Task: estimate the r²SCAN with HSE06 band edges result for F replacing Se (F_Se) in alpha-copper indium selenide (remark: further charges may be stable).
Answer: trap level E_t − E_v (+/0) 0.75 eV and trap depth E_c − E_t (+/0) 0.01 eV

Q: What does r²SCAN give for Ba replacing Hf (Ba_Hf) in monoclinic hafnium dioxide (P2_1/c) (remark: the host may rearrange around Ba_Hf(0))?
A: The trap level E_t − E_v (0/2-) is 0.79 eV.

Task: estimate the DD-RSH-CAM result for Li replacing Ca (Li_Ca) in lime (calcia) (remark: further charges may be stable).
Answer: trap level E_t − E_v (0/-) 1.74 eV and trap depth E_c − E_t (0/-) 5.32 eV

Q: What does HSE give for K on Ba's site in BaSm2PtO5 (P4/mbm) (remark: further charges may be stable; 4f levels left out)?
A: The trap level E_t − E_v (0/-) is 0.40 eV and the trap depth E_c − E_t (0/-) is 3.49 eV.

Task: estimate the r²SCAN+rVV10 with HSE06 band edges result for Tb on Cu's site in CuSbS3 (R-3) (remark: further charges may be stable; 4f levels left out).
Answer: trap level E_t − E_v (2+/+) 0.83 eV, trap depth E_c − E_t (2+/+) 0.04 eV, trap level E_t − E_v (+/0) 0.86 eV and trap depth E_c − E_t (+/0) 0.01 eV

Q: What does r²SCAN with HSE06 band edges give for Si replacing Al (Si_Al) in BaAlNbO5 (C2/c) (remark: further charges may be stable)?
A: The trap level E_t − E_v (+/0) is 3.86 eV.

Q: What does r²SCAN give for interstitial N in amorphous Hf2Si2O5N2 (mean over sites) (remark: the same calculation in HSE06 failed its lab check in oxides; a learned potential made the glass)?
A: The trap level E_t − E_v (-/3-) is 1.62 eV, the trap level E_t − E_v (0/3-) is 1.59 eV and the trap level E_t − E_v (+/3-) is 1.50 eV.

Task: estimate the HSE result for substitutional Zn complexed with substitutional Pt (Zn_Si–Pt_Si) in c-elemental silicon.
Answer: trap level E_t − E_v (0/-) 0.94 eV and trap depth E_c − E_t (0/-) 0.21 eV

Task: estimate the HSE result for H in an interstitial position (H_i) in SrP2 (P2_1/c).
Answer: trap level E_t − E_v (+/-) 0.91 eV and trap depth E_c − E_t (+/-) 0.54 eV

Task: estimate the HSE result for La replacing Ca (La_Ca) in orthorhombic antiperovskite Ca3SiO (Pnma) (site 4c at -0.0 0.25 0.04) (remark: further charges may be stable).
Answer: trap level E_t − E_v (+/0) 0.61 eV and trap depth E_c − E_t (+/0) 0.00 eV

Task: estimate the DD-RSH-CAM result for Sb replacing Ge (Sb_Ge) in kyanite-type Al2GeO5 (P-1) (site 2i at 0.21 0.7 0.07).
Answer: trap level E_t − E_v (+/0) 5.69 eV, trap depth E_c − E_t (+/0) 2.43 eV, trap level E_t − E_v (0/-) 5.91 eV and trap depth E_c − E_t (0/-) 2.21 eV

Task: estimate the r²SCAN with HSE06 band edges result for Li replacing Be (Li_Be) in chalcopyrite BeSiP2.
Answer: trap level E_t − E_v (0/-) 0.09 eV and trap depth E_c − E_t (0/-) 1.78 eV

Task: estimate the DD-RSH-CAM result for O vacancy in BaCa2Si3O9 (P-1) (site 2i at 0.23 0.6 0.88).
Answer: trap level E_t − E_v (2+/0) 4.26 eV, trap depth E_c − E_t (2+/0) 4.43 eV, trap level E_t − E_v (0/-) 7.93 eV, trap depth E_c − E_t (0/-) 0.76 eV, trap level E_t − E_v (-/2-) 8.59 eV and trap depth E_c − E_t (-/2-) 0.10 eV

Task: estimate the HSE result for the Ba self-interstitial (Ba_i) in BaMg2Bi2 (P-3m1) (remark: further charges may be stable).
Answer: trap level E_t − E_v (2+/+) 1.10 eV, trap depth E_c − E_t (2+/+) 0.02 eV, trap level E_t − E_v (+/0) 1.12 eV and trap depth E_c − E_t (+/0) 0.00 eV

Task: estimate the DD-RSH-CAM result for interstitial H in chalcopyrite CuGaS2 (I-42d).
Answer: trap level E_t − E_v (+/-) 1.76 eV and trap depth E_c − E_t (+/-) 1.00 eV